{"compound": "V2Ni12P7", "space_group": "P-6", "method": "GGA-PBE", "unit cell volume (Z = 1) [Å³]": 238.1}